Simulation summary

At the DFT-LDA level, ordered Cd0.5Zn0.5Se [P3m1] shows a unit cell volume of 96.67 Å³ and a number of atoms in the cell of 4.

According to PET-OMat-S (machine-learned potential), Mn2B [I4/mcm] has a volume of the conventional unit cell (Z = 4) of 105.4 Å³ and a volume per atom of 8.786 Å³.

At the DFT (PBE) level, BiNbO4 [P-4m2] shows a conventional cell volume of 77.67 Å³ and a number of atoms in the cell of 6.

At the MACE-MPA-0 (machine-learned potential) level, ordered Ta0.75Nb0.25Co3 [Im-3m] shows a unit-cell volume of 390.0 Å³ and a number of atoms in the cell of 32.

According to SevenNet-0 (machine-learned potential), Mg2Pb3Se3S2 [Imm2] has a unit cell volume (Z = 2) of 506.5 Å³.

According to r²SCAN+rVV10, ZrWMoO7 [P2_1] has a volume of the unit cell (40 atoms) of 471.2 Å³.

According to DFT (PBEsol), NbPdAu7 [Imm2] has a unit-cell volume of 301.5 Å³ and a number of formula units Z of 2.

According to r2SCAN meta-GGA, HfTiIr6B [P4/nmm] has a cell volume (Z = 2) of 253.4 Å³.

According to r²SCAN+rVV10, KAl3SnP4 [P3m1] has a unit-cell volume of 209.4 Å³ and a number of formula units Z of 1.

At the DFT (PBEsol) level, WAl [P-1] (remark: doubtful: it relaxed to a cell whose proportions differ from the given one's by over 8%) shows a volume of the conventional unit cell of 30.13 Å³, a number of formula units Z of 1 and a volume per atom of 15.06 Å³.

At the PET-OMAD-S (machine-learned potential) level, VSiC2 [P6_3mc] shows a conventional cell volume (Z = 2) of 86.85 Å³.

According to DFT-LDA, TiOBr2 [P4/mmm] has a volume of the conventional unit cell (4 atoms) of 92.99 Å³ and a volume per atom of 23.25 Å³.

At the DFT (PBEsol) level, Sr6SiGeO2 [Imm2] shows a cell volume of 498.4 Å³ and a number of formula units Z of 2.

According to PET-OMat-S (machine-learned potential), MgCdSn2P4 [I-4] has a volume of the conventional unit cell of 413.7 Å³, a number of atoms in the cell of 16 and a volume per atom of 25.86 Å³.

At the r²SCAN+rVV10 level, BiInS3 [Pm] shows a unit-cell volume (Z = 2) of 253.3 Å³ and a volume per atom of 25.33 Å³.

At the r2SCAN meta-GGA level, ordered Sc2In0.5Ga0.5 [P-6m2] shows a unit cell volume (6 atoms) of 130.3 Å³.

At the r2SCAN meta-GGA level, TiMn2Rh [P4/mmm] shows a unit cell volume of 57.56 Å³, a number of atoms in the cell of 4 and a volume per atom of 14.39 Å³.

According to HSEsol, Mg7BeGa16Te16Se16 [C2] has a unit cell volume (112 atoms) of 3101 Å³ and a volume per atom of 27.69 Å³.

At the r2SCAN meta-GGA level, Zr2VCo3 [P6_3/mmc] shows a volume of the conventional unit cell of 169.1 Å³ and a number of atoms in the cell of 12.

At the r²SCAN+U level, CoMn2O4 [P4_1] shows a volume of the unit cell of 301.6 Å³, a number of atoms in the cell of 28 and a volume per atom of 10.77 Å³.

According to HSE06 hybrid DFT, Nb4W [I4/m] has a volume of the conventional unit cell (Z = 2) of 173.6 Å³.

At the MACE-MPA-0 (machine-learned potential) level, TaP [P-6m2] shows a volume of the conventional unit cell of 30.89 Å³ and a number of formula units Z of 1.

According to r2SCAN meta-GGA, Ba2Zn4SnSi3 [P-4m2] has a unit cell volume of 217.3 Å³ and a number of formula units Z of 1.

At the r2SCAN meta-GGA level, VTa2Mo [P4/mmm] shows a unit cell volume of 64.67 Å³ and a number of formula units Z of 1.

At the HSE06 hybrid DFT level, Ag3NbSe2Te2 [Fmm2] shows a unit cell volume (32 atoms) of 873.6 Å³.

At the CHGNet 0.3.0+D3(BJ) (machine-learned potential) level, SNAS (Sr3Al3Si2NbO14) shows a unit cell volume of 295.8 Å³ and a number of atoms in the cell of 23.

According to r2SCAN meta-GGA, InGa6P3As4 [R3m] has a unit-cell volume (hexagonal axes, Z = 3) of 941.9 Å³ and a volume per atom of 22.43 Å³.

According to PET-OMAD-S (machine-learned potential), CuGaSe2 [Cm] has a unit cell volume (Z = 2) of 173.3 Å³.

According to DFT (PBEsol), CsLiHgF6 [P312] has a unit cell volume of 167.2 Å³, a number of atoms in the cell of 9 and a volume per atom of 18.58 Å³.

According to rSCAN, fluorite-type PtGa2 [Fm-3m] has a volume of the conventional unit cell of 208.4 Å³, a number of formula units Z of 4 and a volume per atom of 17.37 Å³.

At the HSE06 hybrid DFT level, NaAgPbSe2 [P2/c] shows a conventional cell volume of 280.7 Å³, a number of atoms in the cell of 10 and a volume per atom of 28.07 Å³.

At the r2SCAN meta-GGA level, U3O5F2 [C2/m] shows a unit-cell volume of 1052 Å³ and a number of atoms in the cell of 80.